{"compound": "Al40InO96Sc23", "space_group": "No. 21", "method": "r2SCAN", "cell volume (Z = 2) [Å³]": 3184}
{"compound": "TiCu2", "space_group": "P6/mmm", "method": "PBEsol", "cell volume (Z = 1) [Å³]": 38.29, "volume per atom [Å³]": 12.76}
{"compound": "CdSeO4", "space_group": "Cmcm", "method": "HISS", "cell volume (24 atoms) [Å³]": 346.7}
{"compound": "Hf3O8Zr", "space_group": "No. 6", "method": "PBEsol", "cell volume [Å³]": 117.9, "number of formula units Z": 1}